orthorhombic VAl3Fe6Si2 (space group Cmmm, #65) by PBEsol => unit cell volume 262.2 Å³, number of formula units Z 2
tetragonal In3Ir (space group P42/mnm, #136) by r2SCAN => unit cell volume (16 atoms) 359.8 Å³
alpha-cristobalite-like carbon dioxide (space group P41212, #92) by r2SCAN => unit cell volume 89.91 Å³, number of formula units Z 4
tetragonal SiGe3 (space group P-4m2, #115) by r2SCAN => unit cell volume 88.48 Å³, number of formula units Z 1
tetragonal Sr4GeSe5 (space group I4, #79) by LDA => unit cell volume 555.2 Å³, number of formula units Z 2
monoclinic TaHf2C (space group P21/m, #11) by r2SCAN => unit cell volume (80 atoms) 1338 Å³, volume per atom 16.73 Å³
tetragonal lanthanum tantalate (space group I41/a, #88) by HSE06 => unit cell volume 338.4 Å³, number of formula units Z 4
orthorhombic ruthenium diselenide (space group Pnnm, #58) by PBE => unit cell volume 113.6 Å³, number of formula units Z 2